First-principles data

At the r2SCAN+rVV10 level, Fm-3m LaSe(100) on R-3m SnSb2Te4(0001) shows a shortest distance across of 3.24 Å and an interface dipole of -1.96 eV.
At the r2SCAN+rVV10 level, the trigonal germanium dioxide (101̄0)/hexagonal ScAl₃C₃(0001) interface shows a shortest distance across of 1.92 Å.
According to r2SCAN+rVV10, the rhombohedral double perovskite Ba₂BiSbO₆(011̄2)/cubic lead sulfide (100) interface has a shortest distance across of 2.39 Å.
At the r2SCAN+rVV10 level, the cubic aluminum phosphide (100)/tetragonal zinc gallium selenide (100) interface shows a shortest distance across of 2.27 Å.
At the r2SCAN+rVV10 level, the face-centered cubic palladium(110)/cubic lanthanum hafnate (110) interface shows a shortest distance across of 2.02 Å and an interface dipole of 1.39 eV.
According to r2SCAN+rVV10, the hexagonal hafnium diboride (101̄1)/tetragonal silver indium sulfide (101) interface has a shortest distance across of 1.87 Å and an interface dipole of -0.572 eV.
At the r2SCAN+rVV10 level, the silicon carbide (100) [F4̄3m]/cubic SiC₂N₄(100) interface shows a shortest distance across of 1.69 Å.
At the r2SCAN+rVV10 level, Pm-3m LuMg(111) on P-3m1 La2O3(0001) shows a shortest distance across of 2.05 Å and an interface dipole of 0.751 eV.